DFT results

Calculations on CuScSeS in C2/m with r²SCAN shifted to the HSE06 gap yield a static index of refraction (electronic only) of 2.96, an electronic dielectric constant of 8.74, an index of refraction at 589 nm of 3.59, a static electronic birefringence of 0.099, a double refraction for 589 nm light of 0.254 and a direct-transition absorption onset at α = 1 × 10⁴ cm⁻¹ of 2.14 eV.

With r²SCAN+rVV10 with HSE06 band edges, we obtain for the orthorhombic AlGaN2(110) [wurtzite (10-10)]/orthorhombic SiB3(110) interface a valence band offset of AlGaN2 with respect to SiB3 of -2.02 eV and a conduction band offset of AlGaN2 with respect to SiB3 of 0.175 eV.

Calculations on ordered CuAlTe0.5S1.5 in C2 (300 K) with DFT-r2SCAN yield a κ_L along a in a single 100 nm grain of 2.5 W m⁻¹ K⁻¹, a grain-interior phonon thermal conductivity parallel to b at 100 nm grain size of 2.1 W m⁻¹ K⁻¹ and a grain-interior phonon thermal conductivity parallel to c at 100 nm grain size of 2.3 W m⁻¹ K⁻¹.

With DFT-HSE06, we obtain for SrAgNiZn in R3m (on the lattice of SrIrNiZn) a calculated energy band gap of 0.0 eV.

With DFT-r2SCAN, we obtain for Cu3Cr9Se16 in R3m a J_s of 0.52 T and a spin polarization at E_F of 61 %.

Calculations on carbon-site boron paired with the fluorine interstitial (B_C–F_i) in 4H-SiC in P63mc with DFT-HSE06 yield a metastable (0/-1) CTL above the VBM of 2.98 eV, a metastable (0/-1) CTL below the CBM of 0.16 eV, a metastable (-1/-2) CTL above the VBM of 1.40 eV and a metastable (-1/-2) CTL below the CBM of 1.74 eV.

With r²SCAN+U shifted to the HSE06 gap, we obtain for FeV2(PO4)3 in P-1 a calculated absorption onset energy minus bandgap of 0.03 eV, a direct-transition absorption onset at α = 10 × 10⁴ cm⁻¹ of 1.56 eV and a limiting efficiency of a 0.5-micrometre-thick solar cell based on the direct absorption spectrum of 24.1 %.

With HSE06 + spin-orbit coupling, we obtain for conduction electrons in Ca2Sb2O2Se3 in C2/m a thermoelectric power (TEP) at 600 K with doping of 1e+18 per cubic centimetre of -553 μV/K, a thermoelectric power (TEP) at 600 K with doping of 1e+19 per cubic centimetre of -365 μV/K, a thermoelectric power (TEP) at 600 K with doping of 1e+20 per cubic centimetre of -188 μV/K and a thermoelectric power (TEP) at 600 K with doping of 1e+21 per cubic centimetre of -84 μV/K.

With DFT-r2SCAN, we obtain for USi3 in Pm-3m a density of states at the Fermi level with spin-orbit coupling of 0.72 per eV per atom.

With DFT-r2SCAN, we obtain for Fe3NiP2 in Pmc21 a compression modulus of 215 GPa.

With DFT-r2SCAN, we obtain for Sr4MgGa in C2/c a Ga 4s orbital occupancy per atom of 1.7, a centre of gravity of the occupied Ga 4s states with respect to the Fermi energy of -5.43 eV, a Ga 4p orbital occupancy per atom of 3.3 and a centre of gravity of the occupied Ga 4p states with respect to the Fermi energy of -0.85 eV.

With DFT-r2SCAN, we obtain for a dilute Al solute in eta-Mn3N2 in I4/mmm (remark: it replaces Mn) a dissolution energy at saturation of 1.23 eV and a ΔV of -1.4 Å³ per solute atom.

With HISS, we obtain for Fe7GaAl4 in P-3m1 a density of states within about 0.4 eV of the Fermi energy of 0.244 states/eV per atom, a degree of spin polarisation around E_F of -29.23 % and a maximum site-projected spin moment of 2.916 μ_B.

Calculations on Sc3PdSe in Cmcm with DFT-r2SCAN yield a scandium 3d density of states at the Fermi energy per eV per scandium atom of 0.81, a palladium 4d density of states at the Fermi energy per eV per palladium atom of 0.086 and a selenium 4p density of states at the Fermi energy per eV per selenium atom of 0.029.

Calculations on Zr3AsTe3 in P21/m with r²SCAN+rVV10 yield a Zr–As nearest-neighbor distance of 2.64 Å and a Zr–Te nearest-neighbor distance of 2.86 Å.

Calculations on LaPtCuSn2 in P21/m with DFT-r2SCAN yield a density ρ of 9.52 g/cm^3, a ΔE vs. competing phases of 1 meV/atom, an energy of cohesion of 4.77 eV per atom and a DOS at the Fermi level of 0.42 per eV per atom.

With HSE06 + spin-orbit coupling, we obtain for ordered In0.5Al0.5Sb in I-42d an undoped electrical conductivity over relaxation time at 600 K of 4.8e-05 ×10¹⁸ per Ω m s and an undoped electrical conductivity over relaxation time at 900 K of 0.0047 ×10¹⁸ per Ω m s.

With DFT-r2SCAN, we obtain for CaAlO(BO3) in Ccc2 a density ρ of 2.61 g/cm^3, a ΔE vs. competing phases of 10 meV/atom and an energy of cohesion of 6.46 eV per atom.

Calculations on Eu4Bi2O in I4/mmm with r²SCAN+rVV10 yield a ρλ figure of merit along the worst transport axis of 444 ×10⁻¹⁶ Ω m² and a spin polarisation of the current of 100 %.

Calculations on YTaGe in P4/nmm with DFT-HSE06 yield a calculated energy band gap of 0.0 eV.

With rev-vdW-DF2, we obtain for La6GeTe5 in P-3m1 a density ρ of 6.46 g/cm^3, a ΔE vs. competing phases of 27 meV/atom and a DOS at the Fermi level of 0.58 per eV per atom.

With DFT-r2SCAN, we obtain for In2S3 in Cc a Fröhlich effective mass for holes of 1.1 m_e and an electron effective mass in the Fröhlich model of 0.22 m_e.

Calculations on Ca3MgZn3 in P21/m with DFT-r2SCAN yield an unscreened plasma energy of the conduction electrons of 3.55 eV, a lowest principal unscreened plasma frequency of 2.96 eV, a lowest plasmon frequency of 10.33 eV, a −ε′/ε″ (633 nm) of 1.4, a solar energy absorption of an opaque layer of 26 % and a T_vis of a 10 nm film of 44 %.

Calculations on Y2Zr24O51 in Pmm2 with DFT-HSE06 yield a calculated energy band gap of 4.0 eV.